Computed values

## Y3Ni6Sn5 [Immm]
r²SCAN results
volume of the conventional unit cell: 509.6 Å³
number of formula units Z: 2
volume per atom: 18.20 Å³

## MgRh4Al3 [Im-3m]
r²SCAN results
unit-cell volume: 215.0 Å³
number of atoms in the cell: 16

## cubic CeSn<sub>3</sub> [Pm-3m, cubic]
BEEF-vdW results
unit cell volume: 108.9 Å³
number of formula units Z: 1

## trigonal MgHf<sub>2</sub> [P-3m1, trigonal]
r²SCAN results
unit cell volume (6 atoms): 135.4 Å³